First-principles data

Pd₃Al (P4/mbm, No. 127), Si(Al) center, 1 out of 8 by HISS → DOS within ~0.4 eV of E_F 0.263 states/eV per atom